First-principles data

formula	symmetry	case	method	remark	result
3R β-CuSCN	R3m	-	r2SCAN meta-GGA	-	bulk elastic modulus 53 GPa
monoclinic AsSe$_2$	C2/m, #12	$\mathrm{V_{Se}}$, most favourable growth environment for this defect, position 4i, (x, y, z) = (0.47, 0, 0.17)	r2SCAN+rVV10 with HSE06 band edges	further charges may be stable; By its imaginary polar vibration the perfect crystal would distort at 0 K, and these numbers are for the undistorted form	defect formation energy ΔH$_D$,q (q = 0, E$_F$ = E$_V$) 0.38 eV; defect formation energy ΔH$_D$,q (q = -2, E$_F$ = E$_V$) 1.15 eV
cubic Fe(100)/tetragonal YSi$_2$(001)	-	-	r2SCAN+rVV10	-	interfacial work of separation 4.21 J m-2; closest atomic contact across the interface 2.34 Å; Φ(film) − Φ(substrate) -0.58 eV
monoclinic La$_2$Pd$_2$Cu$_3$	C2/m, #12	-	r2SCAN meta-GGA	-	bulk elastic modulus 74 GPa